compound, space group, functional, result
Mg2SiO4, Fd-3m, DFT (PBEsol), conventional cell volume (56 atoms) 527.0 Å³
TiHfSr2O6, Fm-3m, SevenNet-0 (machine-learned potential), conventional cell volume 527.4 Å³; number of formula units Z 4
SrRb2Br4, Pbam, r2SCAN+rVV10, unit cell volume 537.0 Å³; number of atoms in the cell 14
RbCsO2Cl, Cm, MACE-MPA-0 (machine-learned potential), unit cell volume 311.5 Å³; number of formula units Z 2
BaCF, C2/m, DFT (r2SCAN), conventional cell volume 258.0 Å³; number of formula units Z 4
Zn2SiO4, I-42m, mBEEF, cell volume (14 atoms) 175.8 Å³
Hf4Co2CuRh, P4/mmm, PET-OMat-S (machine-learned potential), conventional cell volume 131.6 Å³; number of formula units Z 1; volume per atom 16.45 Å³
Na2KCs3As2, C2/m, DFT (r2SCAN), cell volume V 692.0 Å³; number of formula units Z 2
Ba2NaAs, R-3m, DFT (r2SCAN), "volume of the conventional unit cell (hexagonal axes, Z = 3) 594.2 Å³; volume per atom 49.52 Å³"
MgB2C2, Pnnm, DFT (r2SCAN), volume of the conventional unit cell (Z = 2) 92.00 Å³; volume per atom 9.200 Å³
In2Ca3Cl8, C2/m, r2SCAN+rVV10, unit cell volume (26 atoms) 817.4 Å³
ZrHfSi2O8, I-4m2, SevenNet-0 (machine-learned potential), cell volume 267.6 Å³; number of formula units Z 2
Hf3C2P, P-3m1, DFT (r2SCAN), conventional cell volume (6 atoms) 85.21 Å³
wurtzite LiBr, P63mc, r2SCAN+rVV10, conventional cell volume 97.92 Å³; number of atoms in the cell 4
TiCrO3, R32, r2SCAN+rVV10, volume of the conventional unit cell (hexagonal axes) 298.2 Å³; number of formula units Z 6
KF, P63/mmc, hybrid DFT (HSE06), unit cell volume 77.28 Å³; number of formula units Z 2
Zr2RuIn, P4/mmm, optB86b-vdW, volume of the conventional unit cell 78.83 Å³; number of atoms in the cell 4
Al2Ga2Yb, I4/mmm, DFT (r2SCAN), volume of the unit cell (Z = 2) 190.3 Å³
CaSrO4, C2/m, DFT (PBEsol), cell volume 162.3 Å³; number of formula units Z 2; volume per atom 13.52 Å³
CdCuAgSiS4, I-4, DFT (r2SCAN), unit-cell volume (16 atoms) 329.0 Å³
Sn2ZnMgSb4, I-4, DFT-LDA, volume of the unit cell 1520 Å³; number of formula units Z 6
SnU3Rb4S12, Im-3m, r2SCAN+rVV10, unit cell volume (Z = 2) 1096 Å³
RhCoMnAs, F-43m, DFT (r2SCAN), volume of the unit cell (16 atoms) 212.0 Å³
InScSe2, P-3m1, SG4, unit cell volume (Z = 1) 97.48 Å³; volume per atom 24.37 Å³
Al5CuNd3, P2/m, DFT (r2SCAN), volume of the unit cell (Z = 2) 406.6 Å³; volume per atom 22.59 Å³
Bi3Gd4, I-43d, r2SCAN+rVV10, unit cell volume 838.6 Å³; number of formula units Z 4
Al2CuAgS2Te2, C2, hybrid DFT (HSE06), unit-cell volume 389.6 Å³; number of atoms in the cell 16; volume per atom 24.35 Å³
Mg2AsI, R3m, SevenNet-l3i5+D3(BJ) (machine-learned potential), "volume of the conventional unit cell (hexagonal axes, Z = 3) 355.7 Å³"
SrLaY2Se4, P2/m, r2SCAN+rVV10, unit-cell volume (8 atoms) 208.5 Å³; volume per atom 26.06 Å³
NpCoMg2O6, R3, r2SCAN+U, cell volume (hexagonal axes) 342.3 Å³; number of formula units Z 3; volume per atom 11.41 Å³
NiMo, P4/mmm, DFT-LDA, volume of the unit cell 24.95 Å³; number of formula units Z 1
FeCoRh2As4, Cc, PET-OMat-S (machine-learned potential), unit cell volume 472.1 Å³; number of formula units Z 4; volume per atom 14.75 Å³